| Compound | Space group | Theory | Remark | Result |
|---|---|---|---|---|
| Rh4ZrSc3SbTe3 | #215 | DFT (r2SCAN) | - | cell volume (Z = 1) 248.4 Å³; volume per atom 20.70 Å³ |
| Ga3LuC3 | #9 | SevenNet-l3i5 (machine-learned potential) | - | volume of the conventional unit cell (Z = 4) 368.0 Å³ |
| bixbyite Y2O3 | - | r²SCAN+rVV10 | - | unit cell volume (Z = 16) 1186 Å³ |
| Ca2Zn3Si | R-3m | DFT-PBE | - | volume of the conventional unit cell (hexagonal axes, 18 atoms) 353.7 Å³ |
| Ta7YO19 | #188 | DFT (r2SCAN) | - | volume of the conventional unit cell 664.7 Å³; number of formula units Z 2; volume per atom 12.31 Å³ |
| arsenopyrite-type FeAsTe | - | hybrid DFT (HSE06) | - | cell volume V (Z = 4) 210.9 Å³ |
| MgAl2O4 | Imma | SevenNet-0+D3(BJ) (machine-learned potential) | - | conventional cell volume (28 atoms) 262.6 Å³; volume per atom 9.379 Å³ |
| Pd2LuSi2 | #139 | DFT (r2SCAN) | - | unit cell volume (Z = 2) 165.6 Å³ |
| Cs2Hg2S3 | C2/m | hybrid DFT (HSE06) | - | volume of the conventional unit cell (14 atoms) 457.6 Å³; volume per atom 32.68 Å³ |
| IrLiNa2Br6 | #164 | DFT-PBEsol | - | unit cell volume (Z = 1) 287.3 Å³ |
| ordered Sn0.5Si0.5Se2 | #82 | DFT (r2SCAN) | - | cell volume 354.1 Å³; number of atoms in the cell 12 |
| Ga4RhLa2Ge2 | #139 | MACE-MPA-0 (machine-learned potential) | - | volume of the conventional unit cell (18 atoms) 392.2 Å³; volume per atom 21.79 Å³ |
| NaCl-type LuS | - | DFT-PBEsol | - | cell volume 149.5 Å³; number of atoms in the cell 8 |
| SnPtSe | #146 | DFT (r2SCAN) | - | cell volume (hexagonal axes) 756.4 Å³; number of atoms in the cell 36; volume per atom 21.01 Å³ |
| Hg2BeMgS4 | #121 | DFT (LDA) | - | volume of the unit cell 330.7 Å³; number of formula units Z 2 |
| AlYLaZn | #216 | LAK | - | volume of the conventional unit cell (16 atoms) 421.3 Å³ |
| Sn2GeSi7 | R3m | DFT-PBEsol | - | conventional cell volume (hexagonal axes) 686.0 Å³; number of formula units Z 3; volume per atom 22.87 Å³ |
| MgRh6Si4 | P-6m2 | vdW-DF-cx | - | volume of the unit cell 156.4 Å³; number of formula units Z 1; volume per atom 14.22 Å³ |
| Y2LaGe6 | #137 | DFT (r2SCAN) | - | conventional cell volume (18 atoms) 399.2 Å³; volume per atom 22.18 Å³ |
| Ca6S5Se | #12 | DFT (r2SCAN) | - | volume of the conventional unit cell (24 atoms) 566.2 Å³ |
| TaSiC2 | #156 | DFT-PBE | - | cell volume V (12 atoms) 148.9 Å³; volume per atom 12.41 Å³ |
| C4N2S6F16As2 | #2 | r²SCAN+rVV10 | - | unit-cell volume (Z = 1) 412.5 Å³ |
| YCl3 | #12 | LAK | - | unit-cell volume 492.0 Å³; number of atoms in the cell 16 |
| La6AlCrO2 | Fm-3m | DFT (r2SCAN) | doubtful: two programs disagree under PBEsol | unit cell volume 1034 Å³; number of atoms in the cell 40 |